Simulation summary

When SmMnSi (P4/nmm, No. 129) is calculated with r²SCAN (remark: 4f moments left out), the highest magnetic moment on any atom is 3.69 μB, the magnetization is 0.00 T, the magnitude of the spin polarisation of the Fermi-level density of states is 0.00 % and the energy gain of the FM state over the most stable alternative spin configuration is -180 meV per magnetic atom.